Simulation summary

| compound | symmetry | functional | absorptive part of the interband relative permittivity at 3 eV | absorptive part of the interband relative permittivity at 5 eV |
|---|---|---|---|---|
| ZrNi2Ga5 | I4/mmm | DFT-r2SCAN | 17 | 11 |
| ZnTa5 | P4/mmm | DFT-r2SCAN | 15 | 12 |